First-principles data

| Crystal | Space group | Theory | Remark | Result |
|---|---|---|---|---|
| CaMg9Co2 | P6/mmm, no. 191 | PBEsol | - | unit cell volume 264.3 Å³; number of atoms in the cell 12 |
| V6Ru7 | R-3m | PET-OMat-S (machine-learned potential) | - | unit cell volume (hexagonal axes) 532.2 Å³; number of formula units Z 3; volume per atom 13.65 Å³ |
| Sc2Se | P4/nmm | MACE-MPA-0 (machine-learned potential) | - | unit cell volume 131.8 Å³; number of formula units Z 2 |
| Sc2IrCoGa4 | Amm2, no. 38 | r2SCAN | - | unit cell volume 257.1 Å³; number of formula units Z 2 |
| Mg2BC2 | I4/mmm, no. 139 | PBEsol | - | unit cell volume 114.3 Å³; number of atoms in the cell 10 |
| V2Rh3 | Immm, no. 71 | PET-OMAD-S (machine-learned potential) | - | unit cell volume (10 atoms) 132.9 Å³ |
| La3Y2ScO9 | P3m1, no. 156 | MACE-MPA-0+D3(BJ) (machine-learned potential) | - | unit cell volume 216.7 Å³; number of formula units Z 1 |
| Li4WO5 | I4 | SevenNet-l3i5 (machine-learned potential) | - | unit cell volume 185.9 Å³; number of atoms in the cell 20; volume per atom 9.295 Å³ |
| AlBAs2 | P-62m | rev-vdW-DF2 | doubtful | unit cell volume (12 atoms) 238.2 Å³ |
| La12MgIn3 | P4/mmm, no. 123 | r2SCAN | - | unit cell volume (16 atoms) 528.5 Å³ |
| RuPt2Ni2Al5 | P4mm, no. 99 | PBEsol | - | unit cell volume (10 atoms) 130.6 Å³; volume per atom 13.06 Å³ |
| B5AsSb4 | R3m | PBEsol | - | unit cell volume (hexagonal axes, 30 atoms) 512.5 Å³ |
| AuBiAs | P3m1, no. 156 | HSE06 | - | unit cell volume 70.17 Å³; number of atoms in the cell 3 |
| Mn2Co4TlGa | R-3m, no. 166 | PET-OMat-S (machine-learned potential) | - | unit cell volume (hexagonal axes, 24 atoms) 304.3 Å³ |
| Cs2Cu3CoF10 | P-1, no. 2 | r²SCAN+U | - | unit cell volume (Z = 1) 247.4 Å³ |
| LiMgGa2 | I4/mmm, no. 139 | r2SCAN | - | unit cell volume (Z = 2) 134.8 Å³ |
| Sr2NbSnO6 | P4/mmm, no. 123 | AM05 | - | unit cell volume (Z = 1) 137.8 Å³ |
| NbSnTe4 | P2/m, no. 10 | PBE+D3(BJ) | - | unit cell volume (Z = 1) 173.4 Å³ |
| Li2PtAl | F-43m, no. 216 | r²SCAN+rVV10 | - | unit cell volume (16 atoms) 215.5 Å³; volume per atom 13.47 Å³ |
| K2Au2Zr2PN3 | Fmm2 | PBEsol | - | unit cell volume 952.1 Å³; number of atoms in the cell 40 |
| CaSbO2Cl | Cmcm, no. 63 | r2SCAN | - | unit cell volume 344.6 Å³; number of formula units Z 4 |
| Pt3Zn3Al2 | R3m, no. 160 | PBEsol | - | unit cell volume (hexagonal axes, Z = 3) 380.9 Å³ |
| Mg2AsO5 | Pnnm, no. 58 | PBEsol | - | unit cell volume 423.7 Å³; number of formula units Z 4; volume per atom 13.24 Å³ |
| Rb3CoO3Br | P-1, no. 2 | r²SCAN+U | - | unit cell volume 379.7 Å³; number of atoms in the cell 16 |